Computed values

compound	symmetry	system	functional	remark	result	measured
monoclinic CsTe$_{3}$I	P2$_{1}$	-	r2SCAN	-	magnetic moment 0.00 μB per atom	-
cubic Li$_{5}$Cu$_{3}$Te$_{4}$	P-43m	-	r2SCAN+rVV10	-	computed band gap 1.62 eV	-
amorphous Sc2O3	-	C on Sc's site, mean over sites	HSE06	this method missed its lab check; a learned potential made the glass; only 1 of 6 sites gave a value	vertical level above valence band (charge 0 to -1) 5.26 eV; vertical level below conduction band (charge 0 to -1) 0.41 eV	-
Ba3AgBiO6	R-3c	-	r2SCAN	-	strongest infrared line 263 cm-1; strongest infrared line's intensity 1478 km/mol; total infrared intensity 6877 km/mol; highest polar longitudinal frequency 538 cm-1	-
monoclinic C$_{3}$H$_{15}$Cl$_{3}$MnNO$_{3}$P	P2$_{1}$	-	r2SCAN+rVV10	-	electron density of states mass 1.9 m_e; effective density of conduction states at 300 K 6.5e+19 per cm³; distance to the next conduction band of its spin 0.00 eV; distance to the conduction bottom of the other spin 0.06 eV; hole mass 15 m_e; hole density of states mass 8.4 m_e	-
triclinic AgNi(SO$_{4}$)$_{2}$	P-1	at a temperature of 300 K	r2SCAN+U	-	cubic forces at classical thermal displacements percent of harmonic 14	-
cubic Ta$_{3}$Al$_{3}$B	Fd-3m	-	r2SCAN	-	wavelength (dip in reflectance) 430 nm; reflectance (dip in reflectance) 47 %	-
amorphous tantalum-oxygen (28.6 at.% Ta and 71.4 at.% O)	-	Au$_{Ta}$ center	HSE06	this method missed its lab check; a learned potential made the glass	standard deviation over sites of the vertical level above valence band (charge -4 to -3) 0.16 eV	-
CoAl	P213	-	PET-OMat-S (machine-learned potential)	-	formation energy -0.42 eV per atom	CoAl (ξ): formation enthalpy -0.572 eV/atom
Nb3Si	I-4	neutral Nb vacancy, site 8g at 0.01 0.14 0.24, Nb-rich	r2SCAN	-	formation energy 2.90 eV	-
monoclinic SmHoCl$_{3}$	C2/m	-	r2SCAN+rVV10 shifted to the HSE06 gap	-	refractive index at long wavelengths 2.72; electronic permittivity 7.40; refractive index at 589 nm 2.90; birefringence at long wavelengths 0.280; birefringence at 589 nm 1.956; onset of direct absorption at 1 per μm 1.33 eV	-
rhombohedral C$_{20}$H$_{24}$	R-3	-	HSE06	-	computed least direct gap 5.40 eV; computed band gap with spin-orbit coupling 5.38 eV	-